Calculated properties

| compound | space group | system | theory | result |
|---|---|---|---|---|
| Au4PtPd | Amm2 | - | r²SCAN | reflectivity for light of wavelength 450 nm 50 %; reflectivity for light of wavelength 550 nm 58 %; reflectivity for light of wavelength 633 nm 62 %; reflectivity for light of wavelength 650 nm 63 % |
| AlCuHo | P-62m | (10-10) surface plane, Ho-terminated, with Cu beneath | r²SCAN | directionally averaged tensile surface stress 1.0 N/m |
| Tl3WI2Br6 | P-1 | - | r2SCAN+U+rVV10 | energy above the ground-state hull 115 meV per atom; ρ 5.98 g/cc |
| Ag2Co2La5 | Cmce | - | r²SCAN | Drude plasma frequency 2.18 eV; r.m.s. Fermi speed 2.48 ×10⁵ m/s; λ × ρ0 27.6 ×10⁻¹⁶ Ω m²; lowest plasma frequency ωp 2.13 eV; maximum plasma frequency 2.27 eV; resistivity × MFP along the best axis 25.7 ×10⁻¹⁶ Ω m² |